{"formula": "cubic AlNi", "sg": "P213, no. 198", "xc": "MACE-MPA-0 (machine-learned potential)", "volume of the conventional unit cell [Å³]": 98.18, "number of atoms in the cell": 8}
{"formula": "tetragonal Sc2Ba2Si2O", "sg": "I4/mmm, no. 139", "xc": "r2SCAN", "volume of the conventional unit cell (Z = 2) [Å³]": 345.9}